{"formula": "(100)-oriented orthorhombic BiCuSe2 surface", "sg": "Pnma", "case": "Se termination above Se and Bi", "xc": "r2SCAN+rVV10", "outward shift δz of outer Se atoms with respect to mid-slab [Å]": 0.03}
{"formula": "(110)-oriented CsCl-type PdIn surface", "case": "PdIn termination above PdIn", "xc": "r2SCAN meta-GGA", "outward shift δz of outer In atoms with respect to mid-slab [Å]": 0.15, "outward shift δz of outer Pd atoms with respect to mid-slab [Å]": -0.11}
{"formula": "(001)-oriented monoclinic FeMo2S4 surface", "sg": "C2/c", "case": "half a plane of Fe termination above S", "xc": "r2SCAN meta-GGA", "outward shift δz of outer Fe atoms with respect to mid-slab [Å]": -0.51}
{"formula": "(110)-oriented orthorhombic AgPdF5 surface", "sg": "Immm", "case": "half a plane of F termination above F and AgPdF2", "xc": "r2SCAN meta-GGA", "outward shift δz of outer F atoms with respect to mid-slab [Å]": -0.07}